Calculated properties

InTi$_{8}$ in I4/mmm, No. 139 was studied in r2SCAN, where its mean Bader charge (Ti) equals 0.22 e and its mean Bader charge (In) equals -1.59 e.